{"compound": "Zr3V2As3", "space_group": "No. 129", "method": "r2SCAN+rVV10", "unit-cell volume [Å³]": 276.6, "number of atoms in the cell": 16, "volume per atom [Å³]": 17.29}
{"compound": "cubic Nb3Sn", "method": "LDA", "unit-cell volume [Å³]": 144.4, "number of atoms in the cell": 8}
{"compound": "FeIrPtGa", "space_group": "F-43m", "method": "TM", "unit-cell volume (Z = 4) [Å³]": 221.1}
{"compound": "LuScMnFe3C4", "space_group": "No. 5", "method": "PBEsol", "unit-cell volume (20 atoms) [Å³]": 208.9, "volume per atom [Å³]": 10.45}
{"compound": "TiTaRu2", "space_group": "No. 63", "method": "PBEsol", "unit-cell volume [Å³]": 237.2, "number of formula units Z": 4, "volume per atom [Å³]": 14.82}
{"compound": "Sr5YS6", "space_group": "No. 12", "method": "r2SCAN+rVV10", "unit-cell volume (24 atoms) [Å³]": 618.7, "volume per atom [Å³]": 25.78}
{"compound": "Hf4ZnSnO2", "space_group": "No. 187", "method": "vdW-DF3-opt2", "unit-cell volume (8 atoms) [Å³]": 126.7}
{"compound": "C16H4Br4N4", "space_group": "No. 2", "method": "rVV10", "unit-cell volume (28 atoms) [Å³]": 373.5, "volume per atom [Å³]": 13.34}
{"compound": "PrEuTiO4", "space_group": "P-1", "method": "r2SCAN+U", "unit-cell volume [Å³]": 387.2, "number of formula units Z": 4}
{"compound": "YCuOSe", "space_group": "No. 129", "method": "HSEsol", "unit-cell volume [Å³]": 127.4, "number of formula units Z": 2}
{"compound": "ScNb2Mg", "space_group": "P4/mmm", "method": "BEEF-vdW", "unit-cell volume [Å³]": 78.41, "number of formula units Z": 1}
{"compound": "BaSrTi2O6", "space_group": "No. 99", "method": "rigid-ion Morse (force field)", "remark": "doubtful", "unit-cell volume [Å³]": 124.5, "number of atoms in the cell": 10, "volume per atom [Å³]": 12.45}
{"compound": "RuCo3GeSi3", "space_group": "No. 146", "method": "PET-OMat-S (machine-learned potential)", "unit-cell volume (hexagonal axes) [Å³]": 285.3, "number of atoms in the cell": 24}
{"compound": "CsPdTlAs2", "space_group": "Pmma", "method": "r²SCAN", "unit-cell volume [Å³]": 328.1, "number of atoms in the cell": 10}
{"compound": "Sc7In3N2", "space_group": "Cmmm", "method": "r²SCAN", "unit-cell volume [Å³]": 446.2, "number of formula units Z": 2}
{"compound": "NaCaTiBiO6", "space_group": "No. 216", "method": "PBEsol", "unit-cell volume (40 atoms) [Å³]": 506.1}
{"compound": "Li4AgCl5", "space_group": "No. 166", "method": "r2SCAN+rVV10", "unit-cell volume (hexagonal axes) [Å³]": 519.9, "number of formula units Z": 3}
{"compound": "CuAgHgI4", "space_group": "No. 82", "method": "BEEF-vdW", "unit-cell volume [Å³]": 545.2, "number of formula units Z": 2}
{"compound": "MnSe2", "space_group": "Pnma", "method": "PBEsol", "unit-cell volume [Å³]": 224.0, "number of formula units Z": 4, "volume per atom [Å³]": 18.67}
{"compound": "Zr2Pt2GaAl", "space_group": "P-6m2", "method": "SG4", "unit-cell volume [Å³]": 100.7, "number of formula units Z": 1, "volume per atom [Å³]": 16.78}
{"compound": "ordered Hf0.5Ti0.5O2", "space_group": "No. 119", "method": "PBE", "unit-cell volume (12 atoms) [Å³]": 155.2, "volume per atom [Å³]": 12.93}
{"compound": "SrOsSi2", "space_group": "Cmcm", "method": "r²SCAN", "unit-cell volume (16 atoms) [Å³]": 326.6}
{"compound": "ordered TiSi0.5Ge0.5", "space_group": "No. 65", "method": "r²SCAN", "unit-cell volume (8 atoms) [Å³]": 121.7, "volume per atom [Å³]": 15.22}
{"compound": "Li3Al2", "space_group": "No. 166", "method": "MACE-MPA-0 (a learned potential that was trained on PBE), at its own relaxed structure and not DFT's", "unit-cell volume (hexagonal axes) [Å³]": 238.8, "number of formula units Z": 3}